Computed values

## HfNbVN₃ in Cm
PBEsol+DMFT results
largest long-lived d-shell local moment in the paramagnetic state: 0.347 μB
largest instantaneous d-electron local moment: 1.712 μB
quasiparticle mass enhancement: 1.281

## Rb₂Sc₂ZrTe₆ in C2/m
r²SCAN+rVV10 results
formation enthalpy: -1.36 eV per atom

## Bi₂Si₂O₇ in C2/m, p-type transport
HSE06 + SOC results
peak τ-scaled power factor σS²/τ at room temperature: 8.7 ×10¹⁰ W/(m K² s)
peak τ-scaled power factor σS²/τ at 600 K: 21 ×10¹⁰ W/(m K² s)
peak τ-scaled power factor σS²/τ at 900 K: 32 ×10¹⁰ W/(m K² s)

## chalcopyrite CuGaTe2 in I-42d
r²SCAN+rVV10 results
volumetric mass density: 6.00 g/cc
cohesive energy: 3.36 eV per atom
experiment: density = 5.99 g/cm³ (chalcopyrite), cohesive energy = 3.239 eV per atom (heat of atomization)